Mg₄NiRh (space group I422, #97) was studied in DFT (r2SCAN), where its cell volume equals 211.1 Å³ and its number of formula units Z equals 2.

Ge₂S₅Sb₂ (space group Cm, #8) was studied in DFT (r2SCAN), where its cell volume equals 431.8 Å³, its number of formula units Z equals 2 and its volume per atom equals 23.99 Å³.

Within DFT (PBEsol), CeO₄Si (space group I4₁/amd, #141) is found to have a cell volume (Z = 4) of 303.0 Å³.

Within MACE-MPA-0 (machine-learned potential), AsCa₄ClSSe (space group I4̄m2, #119) is found to have a cell volume (16 atoms) of 411.3 Å³.

Within WC, C40 Si₂Ta (space group P6₄22, #181) is found to have a cell volume (9 atoms) of 130.1 Å³ and a volume per atom of 14.45 Å³.

Within DFT (r2SCAN), Ba3Sr (space group Pmm2) is found to have a cell volume (4 atoms) of 254.8 Å³ and a volume per atom of 63.70 Å³.

ordered Ga₀.₅Al₀.₅P (space group R3m, #160) was studied in DFT (PBE), where its cell volume (hexagonal axes) equals 253.4 Å³ and its number of atoms in the cell equals 12.

AuEu₂Pd₄Pt (space group P4/mmm, #123) was studied in DFT (r2SCAN), where its cell volume equals 145.8 Å³ and its number of atoms in the cell equals 8.

AgCl₆Cs₂La (space group Fm3̄m, #225) was studied in r²SCAN+rVV10, where its cell volume equals 1289 Å³ and its number of atoms in the cell equals 40.

HfNbTa (space group I4mm, #107) was studied in DFT (PBEsol), where its cell volume (6 atoms) equals 113.2 Å³ and its volume per atom equals 18.87 Å³.

Within DFT (r2SCAN), Ga₄Ti₂Zr (space group I4/mmm, #139) is found to have a cell volume of 231.5 Å³, a number of atoms in the cell of 14 and a volume per atom of 16.54 Å³.

Li₂O₆SSi (space group R3, #146) was studied in PBE0+SOC, where its cell volume (hexagonal axes) equals 249.9 Å³, its number of atoms in the cell equals 30 and its volume per atom equals 8.330 Å³.